DFT results

[r²SCAN] ScNi3Si2 in C2/m: mean atoms-in-molecules (AIM) basin volume for Sc = 10.6 Å3, mean atoms-in-molecules (AIM) basin volume for Ni = 13.3 Å3, mean atoms-in-molecules (AIM) basin volume for Si = 13.8 Å3
[r²SCAN] Ti-Pd-Zn compound TiPdZn in P4/nmm: mean atoms-in-molecules (AIM) basin volume for Ti = 12.6 Å3, mean atoms-in-molecules (AIM) basin volume for Pd = 19.3 Å3, mean atoms-in-molecules (AIM) basin volume for Zn = 12.6 Å3
[r²SCAN] Sc-Ga-Al compound Sc3GaAl in Cmcm: mean atoms-in-molecules (AIM) basin volume for Ga = 27.4 Å3, mean atoms-in-molecules (AIM) basin volume for Al = 27.8 Å3
[r²SCAN+U] sodium uranium oxide (Na2UO3) in C2/m: mean atoms-in-molecules (AIM) basin volume for Na = 8.6 Å3, mean atoms-in-molecules (AIM) basin volume for U = 17.3 Å3, mean atoms-in-molecules (AIM) basin volume for O = 17.2 Å3
[r²SCAN] Pr3NaGe4O13 in P-1: mean atoms-in-molecules (AIM) basin volume for Na = 8.5 Å3, mean atoms-in-molecules (AIM) basin volume for Pr = 17.0 Å3, mean atoms-in-molecules (AIM) basin volume for Ge = 7.8 Å3, mean atoms-in-molecules (AIM) basin volume for O = 14.8 Å3
[r²SCAN] Sc-Co-Bi compound ScCoBi in F-43m: mean atoms-in-molecules (AIM) basin volume for Sc = 12.0 Å3, mean atoms-in-molecules (AIM) basin volume for Co = 17.9 Å3, mean atoms-in-molecules (AIM) basin volume for Bi = 31.1 Å3
[r²SCAN+rVV10] Ca2Os2I in P63/mmc: mean atoms-in-molecules (AIM) basin volume for Ca = 14.6 Å3, mean atoms-in-molecules (AIM) basin volume for Os = 28.2 Å3, mean atoms-in-molecules (AIM) basin volume for I = 46.1 Å3
[r²SCAN] Ni-Zn-Ga compound Ni2ZnGa in P4/mmm: mean atoms-in-molecules (AIM) basin volume for Ni = 12.0 Å3, mean atoms-in-molecules (AIM) basin volume for Zn = 11.0 Å3, mean atoms-in-molecules (AIM) basin volume for Ga = 11.9 Å3
[r²SCAN] TiPd3Zn2 in P4/mmm: mean atoms-in-molecules (AIM) basin volume for Ti = 10.6 Å3, mean atoms-in-molecules (AIM) basin volume for Pd = 17.8 Å3, mean atoms-in-molecules (AIM) basin volume for Zn = 11.3 Å3
[r²SCAN+rVV10] neptunium antimonide in P4/mmm: mean atoms-in-molecules (AIM) basin volume for Np = 23.8 Å3, mean atoms-in-molecules (AIM) basin volume for Sb = 31.2 Å3
[r²SCAN] Sr-Mg-Zn-In compound SrMgZn2In in Imm2: mean atoms-in-molecules (AIM) basin volume for Sr = 20.5 Å3, mean atoms-in-molecules (AIM) basin volume for Mg = 8.4 Å3, mean atoms-in-molecules (AIM) basin volume for Zn = 26.1 Å3, mean atoms-in-molecules (AIM) basin volume for In = 37.3 Å3
[r²SCAN] La-Ni-Al compound LaNi4Al6 in P-6m2: mean atoms-in-molecules (AIM) basin volume for La = 21.0 Å3, mean atoms-in-molecules (AIM) basin volume for Ni = 22.7 Å3, mean atoms-in-molecules (AIM) basin volume for Al = 8.9 Å3
[r²SCAN] Ta-Ru compound Ta15Ru in Pm-3m: mean atoms-in-molecules (AIM) basin volume for Ta = 17.5 Å3, mean atoms-in-molecules (AIM) basin volume for Ru = 20.0 Å3
[r²SCAN] Sc2Rh3Ga2 in C2/m: mean atoms-in-molecules (AIM) basin volume for Sc = 10.2 Å3, mean atoms-in-molecules (AIM) basin volume for Rh = 20.8 Å3, mean atoms-in-molecules (AIM) basin volume for Ga = 14.9 Å3
[r²SCAN] KZn(HPO4)(H2PO4)·H2O in P-1: mean atoms-in-molecules (AIM) basin volume for K = 21.0 Å3, mean atoms-in-molecules (AIM) basin volume for Zn = 10.7 Å3, mean atoms-in-molecules (AIM) basin volume for H = 1.5 Å3, mean atoms-in-molecules (AIM) basin volume for P = 2.8 Å3, mean atoms-in-molecules (AIM) basin volume for O = 17.2 Å3
[r²SCAN] magnesium manganese tantalum nitride (Mg3MnTa2N6) in C2/m: mean atoms-in-molecules (AIM) basin volume for Mg = 4.7 Å3, mean atoms-in-molecules (AIM) basin volume for Mn = 9.0 Å3, mean atoms-in-molecules (AIM) basin volume for Ta = 9.7 Å3, mean atoms-in-molecules (AIM) basin volume for N = 14.0 Å3
[r²SCAN] titanium molybdenum boride (TiMoB3) in Cmcm: mean atoms-in-molecules (AIM) basin volume for Ti = 8.2 Å3, mean atoms-in-molecules (AIM) basin volume for Mo = 12.8 Å3, mean atoms-in-molecules (AIM) basin volume for B = 8.4 Å3
[r²SCAN] Hf2Ni5Ir in Pbam: mean atoms-in-molecules (AIM) basin volume for Hf = 11.8 Å3, mean atoms-in-molecules (AIM) basin volume for Ni = 12.6 Å3, mean atoms-in-molecules (AIM) basin volume for Ir = 18.5 Å3
[r²SCAN+rVV10] Cd3(C4O4)2(OH)2 in C2/m: mean atoms-in-molecules (AIM) basin volume for Cd = 15.0 Å3, mean atoms-in-molecules (AIM) basin volume for H = 2.9 Å3, mean atoms-in-molecules (AIM) basin volume for C = 7.3 Å3, mean atoms-in-molecules (AIM) basin volume for O = 15.5 Å3
[r²SCAN] La6ScZn2 in C2/m: mean atoms-in-molecules (AIM) basin volume for La = 33.1 Å3, mean atoms-in-molecules (AIM) basin volume for Sc = 17.9 Å3, mean atoms-in-molecules (AIM) basin volume for Zn = 29.8 Å3
[r²SCAN] Ag-Au-Ga compound Ag12Au3Ga in P4/mmm: mean atoms-in-molecules (AIM) basin volume for Ag = 16.7 Å3, mean atoms-in-molecules (AIM) basin volume for Au = 19.9 Å3, mean atoms-in-molecules (AIM) basin volume for Ga = 15.6 Å3
[r²SCAN] Cr2Ag2PS6 in C2/m: mean atoms-in-molecules (AIM) basin volume for Ag = 23.5 Å3, mean atoms-in-molecules (AIM) basin volume for Cr = 9.5 Å3, mean atoms-in-molecules (AIM) basin volume for P = 11.0 Å3, mean atoms-in-molecules (AIM) basin volume for S = 22.9 Å3
[r²SCAN] potassium gold oxide (K7Au5O2) in Immm: mean atoms-in-molecules (AIM) basin volume for K = 21.1 Å3, mean atoms-in-molecules (AIM) basin volume for Au = 40.9 Å3, mean atoms-in-molecules (AIM) basin volume for O = 16.4 Å3
[r²SCAN] Sc-Pd-In compound Sc5PdIn4 in P4/mmm: mean atoms-in-molecules (AIM) basin volume for Sc = 13.1 Å3, mean atoms-in-molecules (AIM) basin volume for Pd = 25.5 Å3, mean atoms-in-molecules (AIM) basin volume for In = 30.9 Å3
[r²SCAN] CuAl2-type NiTa2: mean atoms-in-molecules (AIM) basin volume for Ta = 16.1 Å3, mean atoms-in-molecules (AIM) basin volume for Ni = 14.2 Å3
[r²SCAN] yttrium rhodium arsenide (YRh5As2) in Immm: mean atoms-in-molecules (AIM) basin volume for Y = 15.2 Å3, mean atoms-in-molecules (AIM) basin volume for Rh = 16.9 Å3, mean atoms-in-molecules (AIM) basin volume for As = 14.9 Å3
[r²SCAN] hafnium germanide (HfGe) in Cmcm: mean atoms-in-molecules (AIM) basin volume for Hf = 15.2 Å3, mean atoms-in-molecules (AIM) basin volume for Ge = 21.1 Å3
[r²SCAN+rVV10] RbGe3As3 in Pnma: mean atoms-in-molecules (AIM) basin volume for Rb = 28.8 Å3, mean atoms-in-molecules (AIM) basin volume for Ge = 21.1 Å3, mean atoms-in-molecules (AIM) basin volume for As = 30.2 Å3
[r²SCAN] In5GaSn4 in P4/mmm: mean atoms-in-molecules (AIM) basin volume for In = 25.1 Å3, mean atoms-in-molecules (AIM) basin volume for Ga = 22.6 Å3, mean atoms-in-molecules (AIM) basin volume for Sn = 28.3 Å3
[r²SCAN+rVV10] barium palladium arsenide (Ba3Pd2As3) in Cmcm: mean atoms-in-molecules (AIM) basin volume for Ba = 27.1 Å3, mean atoms-in-molecules (AIM) basin volume for Pd = 24.0 Å3, mean atoms-in-molecules (AIM) basin volume for As = 29.1 Å3
[r²SCAN] tungsten nickel germanide (WNi14Ge) in P4/mmm: mean atoms-in-molecules (AIM) basin volume for W = 13.2 Å3, mean atoms-in-molecules (AIM) basin volume for Ni = 10.7 Å3, mean atoms-in-molecules (AIM) basin volume for Ge = 12.3 Å3
[r²SCAN] neodymium ruthenium oxide (Nd3RuO7) in Amm2: mean atoms-in-molecules (AIM) basin volume for Nd = 16.3 Å3, mean atoms-in-molecules (AIM) basin volume for Ru = 9.9 Å3, mean atoms-in-molecules (AIM) basin volume for O = 13.6 Å3